Within r²SCAN with spin–orbit coupling, n-type carriers in SrTaF7 [P21/m, no. 11] (remark: The electrons are so heavy that they may hop rather than move in bands, which the calculation assumes) is found to have a Seebeck coefficient at 300 K (doping 1e+18 per cm³) of -799 μV/K, a Seebeck coefficient at 300 K (doping 1e+19 per cm³) of -600 μV/K, a Seebeck coefficient at 300 K (doping 1e+20 per cm³) of -402 μV/K and a Seebeck coefficient at 300 K (doping 1e+21 per cm³) of -201 μV/K. N-type carriers in Ag2SiSe3 [Cmc21, no. 36] was studied in r²SCAN with spin–orbit coupling, where its Seebeck coefficient at 300 K (doping 1e+18 per cm³) equals -264 μV/K, its Seebeck coefficient at 300 K (doping 1e+19 per cm³) equals -101 μV/K and its Seebeck coefficient at 300 K (doping 1e+20 per cm³) equals -28 μV/K.